At the a learned potential, harmonic, on a structure that the potential relaxed and DFT didn't level, triclinic LiBaO3 (space group P-1) shows a ratio of the lowest phonon gap's upper edge to its lower (1 if there is no gap) by a learned potential of 1.14, a zero-point energy by a learned potential of 55.6 meV per atom and a vibrational entropy at 298 K by a learned potential of 124.5 J/(mol K).